Compound  Space group  Method  Mean Bader basin volume (Co) [Å³]  Mean Bader basin volume (Sn) [Å³]
Co7 Sn8  P2/m, no. 10  r²SCAN  13.4  20.4